Simulation summary

Formula	Symmetry	Case	Method	Remark	Result
Na3GdI6	C2	-	r²SCAN+rVV10	-	Weiss temperature -0.23 K
tetragonal MgZrSb	P4/nmm	-	r²SCAN	-	small-sphere absorption in water over the 400–700 nm range 7.7 μm²/μm³; small-sphere absorption in water over the 700–1350 nm range 2.3 μm²/μm³
monoclinic ordered NiGe0.25Si0.75	P21/m	-	r²SCAN	-	signed spin polarisation of the current (majority +, minority −) 0.00 %; lowest Drude plasma frequency in any crystal direction 4.65 eV; maximum plasma frequency over all directions 5.59 eV; ρλ figure of merit 13.2 10⁻¹⁶ Ω m²; best-axis ρλ product 10.9 10⁻¹⁶ Ω m²; ρλ along the worst axis 16.7 10⁻¹⁶ Ω m²
β-sodium disulfide	P63/mmc	-	r²SCAN + spin-orbit coupling	-	intrinsic S_aa(900 K) -476 uV/K; c-axis Seebeck coefficient α_c (undoped, T = 900 K) -442 uV/K
rhombohedral Y3O	R-3c	-	r²SCAN	-	logarithmic derivative of the magnetic moment with respect to volume 0.45; bulk modulus of elasticity 70.6 GPa
orthorhombic rubidium strontium phosphate	Pnma	-	r²SCAN	-	calculated electronic band gap 6.06 eV
tetragonal TiRh4In3	I4/mmm	(101)-oriented surface, terminated by half a layer of In, with Rh beneath	r²SCAN	-	electron work function 4.36 eV
triclinic NaAc(SO4)2	P-1	-	r²SCAN	-	principal component of the electric field gradient at the sodium site 0.55 ×10²¹ V/m²; EFG asymmetry (Na) 0.82; modulus of the sodium nuclear quadrupole coupling e²Qq/h 1.38 MHz; highest Na NQR frequency 0.764 MHz; principal component of the electric field gradient at the actinium site -5.33 ×10²¹ V/m²; EFG asymmetry (Ac) 0.78
tetragonal Ca2Au4ZnGa3	P-4m2	-	r²SCAN	-	CIELAB lightness L* 87; a* coordinate in CIELAB color space -1; CIE 1976 b* coordinate 4; CIE 1976 a,b chroma 4
tetragonal YMgSb	I4/mmm	-	r²SCAN+rVV10	-	bulk resistivity times mean free path along the axis where the product is largest 95.9 ×10⁻¹⁶ Ω m²
amorphous La2O3-Al2O3-BaO (molar ratio 55.5:26.4:18.2)	-	-	r²SCAN+rVV10	a learned potential made the glass; this method failed its lab check; its conductivities tend to be low	Allen-Feldman thermal conductivity at 600 K 0.773 W/m·K
monoclinic Ca2Cu2HfS5	C2/m	-	r²SCAN	-	calculated E_g^dir 0.61 eV
rhombohedral ordered Si2.5Ge1.5C	R3m	-	LDA	-	enthalpy of formation 0.36 eV per atom
orthorhombic MgCuAs	Pnma	-	r²SCAN+rVV10	-	enthalpy of formation -0.43 eV per atom
monoclinic K2Sb4O7	C2/c	-	r²SCAN	-	Sb–O nearest-neighbor distance 1.96 Å; K–O nearest-neighbor distance 2.64 Å
monoclinic Pd8InP2	C2/m	-	r²SCAN	-	plasma frequency 3.88 eV; rms electron group velocity at E_F 5.24 ×10⁵ m/s; ρ·λ 18.1 ×10⁻¹⁶ Ω m²; minimum plasma frequency 3.54 eV; plasma frequency along the direction where it is highest 4.13 eV; ρλ product along the best axis 16.3 ×10⁻¹⁶ Ω m²